Simulation summary

compound	symmetry	functional	elastic stiffness coefficient c44 [GPa]	Hill-averaged Poisson ratio	speed of sound (longitudinal, polycrystalline) [km/s]	shear sound speed (polycrystalline) [km/s]	elastic Debye temperature θ_D [K]
TiTa₂Si₂	P4/mbm, no. 127	MACE-MPA-0 (machine-learned potential)	171.5	0.245	6.015	3.494	466.1